With r²SCAN+rVV10, we obtain for a (111)-oriented cubic Ag3TaTe4 surface [P-43m] (remark: may be polar) a surface energy of 0.6 J/m². Calculations on tetragonal MgCdZn2S4 [I-42m] ((001) biaxial strain, ε = +0.75%) with r²SCANh yield a calculated band gap of 3.2 eV. With PBEsol with spin–orbit coupling, we obtain for tetragonal Ba2Ga7Sn [P-4m2] a plasma energy of 5.1 eV, a root mean square Fermi speed of 0.92 ×10⁶ m/s, a states of both spins at Fermi level of 0.27 per eV per atom, an electron phonon coupling lambda of 0.40, a transport electron phonon coupling of 0.41 and a phonon energy below which half of the transport coupling lies of 10 meV. With HSE06 with spin–orbit coupling, we obtain for electrons in YNb3S6 [P63/mcm] a Seebeck coefficient at 300 K (doping 1e+18 per cm³) of -493 μV/K, a Seebeck coefficient at 300 K (doping 1e+19 per cm³) of -297 μV/K and a Seebeck coefficient at 300 K (doping 1e+20 per cm³) of -122 μV/K. Calculations on trigonal KGeP [P3m1] with M06-2X yield a calculated smallest direct gap of 3.622 eV. Calculations on rhombohedral IrPt [R-3m] with r²SCAN yield a states at the Fermi level per eV per atom of its element (Ir 5d) of 1.16 and a states at the Fermi level per eV per atom of its element (Pt 5d) of 1.19. With r²SCAN, we obtain for monoclinic Cs2KTlF6 [C2/m] a hole mass (at 11° from c) of 4.1 m_e, a hole mass (along b) of 4.2 m_e and a hole mass (at 11° from the normal to the bc plane) of 4.3 m_e. Calculations on hexagonal ZrScGa4 [P6/mmm] with GGA-PBEsol yield a calculated band gap of 0.0 eV. Calculations on FeSeS [Pmn21] (at 600 K) with r²SCAN yield a cubic forces at classical thermal displacements percent of harmonic of 14, a four phonon percent of heat carrying phonons scattering of 8 and a tunnelling percent of conductivity of 1. With r²SCAN, we obtain for hexagonal Nb2Mn3Ir [P63/mmc] a log moment slope with log volume of 1.44 and a hydrostatic bulk modulus of 163 GPa. With r²SCAN, we obtain for monoclinic RhGe [P21/c] a resistivity times mean free path along worst axis of 81.7 ×10⁻¹⁶ Ω m². With r²SCAN, we obtain for triclinic Li4FeNbPo2O12 [P1] an energy of formation of -1.7 eV per atom.